Calculated properties

crystal, symmetry, system, observed, theory, remark, result
KMoO(P2O7), P21/c, -, -, r2SCAN+U, -, spacing between the uppermost valence band and the next one of like spin 0.00 eV
VW₂Mo₂, C2/m, -, -, r²SCAN, -, nearest-neighbour spacing d(Mo–Mo) 2.67 Å; shortest V–W bond length 2.69 Å
SrYSb, I4/mmm, -, -, r2SCAN+rVV10, -, K_0 42 GPa
NbPt₂, Immm, -, -, r²SCAN, -, λ_dip (reflectance) 560 nm; dip reflectivity R_dip 52 %
bixbyite Sc₂O₃, -, vacancy–silicon complex (v(Sc)–Si(Sc)), -, HSE, -, (2−/4−) level relative to the valence band maximum 5.64 eV; (2−/4−) level's depth below the conduction band minimum 0.06 eV
Li₂SrCrN₃, Pbca, -, -, r²SCAN, -, absolute value of the nuclear quadrupole coupling constant of chromium 13.3 MHz; highest nuclear quadrupole resonance frequency of chromium 7.02 MHz
La₂Y₂Sn₂O, I4/mmm, -, -, r²SCAN, -, calculated band gap including spin-orbit coupling 0.00 eV
rutile IrO₂(110)/rhombohedral In₆WO₁₂(123̄1̄) junction, -, -, -, r2SCAN+rVV10, this method failed a lab check: work of separation, work of separation 2.00 J/m²
Ba₂MgP₂, Ibam, -, -, r2SCAN+rVV10, -, valence-band separation E_v1 − E_v2 0.22 eV
FeB-type TiSi, Pnma, -, "density 4.32 g/cm³ (orthorhombic, theoretical density)", r²SCAN, -, mass density 4.28 g cm⁻³; energy above the convex hull of competing phases -45 meV per atom; atomisation energy per atom 5.47 eV per atom; electronic DOS g(E_F) 0.24 per eV per atom
Ru₃RhAl₄, I4/mmm, -, -, r²SCAN, -, electric field gradient V_zz at Rh 1.05 ×10²¹ V/m²; η_Q(Rh) 0.00; electric field gradient V_zz at Al -0.29 ×10²¹ V/m²; η_Q(Al) 0.96; absolute value of the nuclear quadrupole coupling constant of aluminum 1.03 MHz; highest nuclear quadrupole resonance frequency of aluminum 0.274 MHz
Cu₂Al₂Se₃S, C2, "selenium antisite on the sulfur site (Se(S)), growth conditions most conducive to defect formation", -, r2SCAN with HSE06 band edges, -, formation energy (E_F = E_g/2) -0.02 eV
orthorhombic HfSi₂(021) contact to rock-salt MgO(100), -, -, -, r2SCAN+rVV10 with HSE06 band edges, this method failed a lab check: a barrier's change between two metals on one substrate, barrier height Φ_Bn 3.30 eV; barrier height Φ_Bp 3.39 eV
MgC₂, P4₂/mnm, (110)-plane biaxial strain: +0.75%, -, evGW@r2SCAN, -, calculated E_g 5.3 eV
amorphous Zr₀.₅₁Ti₀.₂₈La₀.₂₁O₁.₈₉, -, -, -, r²SCAN, a learned potential made the glass, ε_s 26.464
BiBO₃, Pna2₁, -, -, r²SCAN, -, shear modulus 27.6 GPa; elastic modulus (E) 66.0 GPa; Poisson coefficient 0.20; mass density 7.00 g cm⁻³; bulk modulus B 35.8 GPa; A^U 0.81